DFT-r2SCAN run on KCO₂N₃ (space group P2₁/c, no. 14) finished: cV(298 K) = 0.889 J/g·K
DFT-r2SCAN run on lanthanum cobalt antimonide La₄CoSb (space group P2₁/m, no. 11) finished: largest local spin moment inside an integration sphere = 0.11 μ_B
r²SCAN+rVV10 run on hafnium tritelluride (space group P2₁/m, no. 11), isolated Ge impurity (remark: it replaces Hf; with a chemical potential of -2.89 eV for the replaced atom) finished: enthalpy of dissolution of the solute from its elemental form = 1.19 eV
r²SCAN+rVV10 run on potassium gold selenide KAuSe₂ (space group P4/mbm, no. 127), (100) facet finished: surface energy = 0.3 J m-2
r²SCAN+rVV10 run on indium bismuth telluride In₄BiTe₂ (space group I4₁/amd, no. 141) finished: absorption cross section per particle volume (C_abs/V) for a small sphere immersed in water, 400 to 700 nm = 14 μm²/μm³, absorption cross section per particle volume (C_abs/V) for a small sphere immersed in water, 700 to 1350 nm = 6.0 μm²/μm³
DFT-PBEsol run on Ti3C2N (space group P-3m1), +2.4% uniaxial strain along [1-100], other dimensions held finished: lowest zone-center optical phonon frequency (negative if imaginary) = 178.3 cm-1
r²SCAN with HSE06 band edges run on barium hexafluorohafnate (space group Cmme, no. 67), S-for-F substitution (S(F)), Wyckoff site 8m, x = 0, y = 0.07, z = 0.16 (remark: further charges may be stable) finished: transition level (3+/+) above Ev = 3.51 eV, transition level (3+/+) below Ec = 6.02 eV, donor level (+/0) above Ev = 4.09 eV, donor ionization energy (+/0) = 5.44 eV, acceptor ionization energy (0/−) = 4.62 eV, acceptor level (0/−) below Ec = 4.91 eV
r²SCAN with HSE06 band edges run on hexagonal lithium phosphide (space group P6₃/mmc, no. 194), Zn-for-Li substitution (Zn(Li)), 2b (0 0 0.25), allowed μi giving the lowest defect E_form finished: formation energy E_f of the defect with charge +1 for a Fermi level at the top of the valence band = -0.82 eV, formation energy E_f of the defect with charge 0 for a Fermi level at the top of the valence band = 0.44 eV, formation energy E_f of the defect with charge -1 for a Fermi level at the top of the valence band = 2.28 eV
r²SCAN+rVV10 run on Ge₃Te₂Se (space group P3m1, no. 156), at T = 300 K finished: lattice thermal conductivity κL of an individual 100 nm crystallite along the a axis = 2.1 W/mK, intragranular κ_lat along the b axis (grain size 100 nm) = 2.1 W/mK, intragrain lattice thermal conductivity along c for a grain size of 100 nm = 1.0 W/mK
DFT-r2SCAN run on Rb3Tb2DyO6 (space group C2/m) finished: number of 2p electrons per oxygen atom in filled states = 5.1, centroid of the occupied O 2p PDOS (E_VBM = 0) = -1.03 eV
DFT-r2SCAN run on Ta₄Nb₃Ru intermetallic (space group P4/mmm, no. 123) finished: absorption cross section per particle volume (C_abs/V) for a small sphere immersed in water, 400 to 700 nm = 14 μm²/μm³, absorption cross section per particle volume (C_abs/V) for a small sphere immersed in water, 700 to 1350 nm = 3.9 μm²/μm³
DFT-r2SCAN run on calcium zinc oxide Ca₃ZnO (space group Pm3̄m, no. 221) finished: D_calc = 3.02 g/cm3, energy relative to competing phases = 55 meV/atom, cohesive energy per atom = 3.45 eV/atom, total density of states (TDOS) at EF = 0.52 per eV per atom
DFT-HSE06 run on CuIn₀.₅Rh₀.₅O₂ (space group R3̄m, no. 166), disordered solid solution finished: theoretical Eg (with SOC) = 2.46 eV, theoretical band gap bowing parameter = 1.06 eV
DFT-r2SCAN run on TiFe₂Pt₉ intermetallic (space group P4/mmm, no. 123) finished: volume per atom = 15 Å³ per atom
DFT-r2SCAN run on Pd₂Pt₂Cu intermetallic (space group R3̄m, no. 166) finished: Pd-site field-gradient asymmetry parameter = 0.00, principal component of the electric field gradient at the copper site = -0.29 ×10²¹ V/m², Cu-site field-gradient asymmetry parameter = 0.00
SevenNet-0 (machine-learned potential) run on HgAlSeI (space group P3m1, no. 156) (remark: doubtful: it relaxed to a cell whose proportions differ from the given one's by over 8%; without LO-TO splitting) finished: highest optical phonon frequency at Γ = 424 cm-1
DFT-r2SCAN run on Ti₄AlC₂Bi (space group P6̄m2, no. 187) finished: theoretical electronic band gap = 0.0 eV
DFT-r2SCAN run on IrZnGa₂ intermetallic (space group Cmcm, no. 63) finished: volume per atom = 15 Å³ per atom
r²SCAN+rVV10 run on thallium praseodymium promethium sulfide Tl₃Pr₂PmS₆ (space group C2/m, no. 12) (remark: 4f levels left out) finished: ΔE_hull = 0.0 meV/atom, D_calc = 6.13 g/cm3, formation energy with SOC = -1.640 eV/atom
DFT-r2SCAN run on TiCoCu intermetallic (space group Cmcm, no. 63) finished: bulk modulus B = 159 GPa
r²SCAN and r²SCAN+rVV10 run on HfSe2 (space group R-3m) finished: high-frequency dielectric constant ε∞ = 9.05, ionic dielectric constant = 23.7, n = 3.01, n_max − n_min = 1.043, normal-incidence reflectivity from ε∞ = 0.251, optical polarizability = 13.5 Å³ per formula unit [observed: HfSe2 (P-3m1): electronic permittivity 8.05 (in the basal plane, infrared reflectivity), refractive index 2.84]
r²SCAN+rVV10 with HSE06 band edges run on silver cadmium aluminum telluride AgCdAlTe₃ (space group Cm, no. 8), Fe-for-Al substitution (Fe(Al)), Δμ at the growth limit of lowest defect ΔHf finished: midgap formation energy = 0.27 eV
r²SCAN, harmonic run on lithium zinc fluoride LiZnF₃ (space group R3c, no. 161) finished: ω_max (r2SCAN) = 568 cm-1, DFT (r2SCAN) frequency of the lowest-lying period-doubling lattice mode (imaginary taken as negative) = 89 cm-1, r2SCAN first phonon gap ω_top/ω_bottom (no gap = 1) = 1.07, r2SCAN rms vibrational amplitude of F per Cartesian direction at 0 K = 0.0621 Å, r2SCAN F phonon band center = 284 cm-1, mean force constant of F (r2SCAN) = 105 N/m
r²SCAN shifted to the HSE06 gap run on titanium iron arsenide Ti₂Fe₃As₂ (space group R3m, no. 160) finished: long-wavelength refractive index = 4.61, high-frequency dielectric constant ε∞ = 21.3, 589 nm refractive index = 6.92, zero-frequency electronic birefringence Δn(0) = 0.071, Δn at 589 nm = 0.225, direct absorption onset at α = 1 μm⁻¹ = 1.84 eV
DFT-r2SCAN run on yttrium(III) sulfide (space group Pnma, no. 62) finished: average on-site force constant of Y = 130 N/m, average on-site force constant of S = 113 N/m
r²SCAN with HSE06 band edges run on Cu2Ga2SeS3 (space group C2), Se on S's site, site 4c at 0.25 0.24 0.25, in the growth that favours it most finished: formation energy E_f of the defect with charge 0 for a Fermi level at the top of the valence band = 0.03 eV
DFT-PBEsol run on Ca₄La₄IrRu intermetallic (space group I4/mmm, no. 139), biaxial ε∥ = -1%, (001) plane finished: lowest zone-center optical phonon frequency (negative if imaginary) = -28.51 cm-1
DFT-r2SCAN run on Ca₂Rh₄Ga₃Sn intermetallic (space group P4̄m2, no. 115) finished: bulk modulus B = 111 GPa
r²SCAN+U run on AgBiNiF6 (space group P-31c) finished: bulk modulus divided by modulus of rigidity = 3.98, longitudinal sound velocity = 3.25 km s⁻¹, transverse sound velocity = 1.41 km s⁻¹, Debye-averaged speed of sound = 1.59 km s⁻¹, θ_Debye = 192 K, minimum lattice thermal conductivity κ_min = 0.55 W/mK
DFT-r2SCAN run on titanium niobium aluminum carbide TiNbAlC (space group P6̄m2, no. 187) finished: ħω_p (intraband, unscreened) = 3.24 eV, minimum unscreened plasma energy over polarizations = 2.44 eV, lowest-energy plasmon = 17.67 eV, solar energy absorption of an opaque layer = 48 %, VLT (10 nm film) = 30 %, hyperbolic spectral bandwidth Δ(ħω) = 0.00 eV
r²SCAN+rVV10 with HSE06 band edges run on GaAl2Sb3 (space group Cc), Sb vacancy, site 4a at 0.12 0.08 0.37 (remark: further charges may be stable) finished: full width at half maximum of the emission band at 300 K for electron capture at charge -2 = 0.30 eV
r²SCAN+rVV10 run on a-Ag₀.₂₅Ge₀.₀₉Sb₀.₁₄Te₀.₅₂ (remark: a learned potential made the glass; its conductivities tend to be high) finished: Cahill-Pohl minimum thermal conductivity at 300 K = 0.31 W/mK, Cahill–Pohl κ_min(T → ∞) = 0.32 W/mK, longitudinal sound speed cL = 2.67 km s⁻¹, transverse acoustic velocity = 1.37 km s⁻¹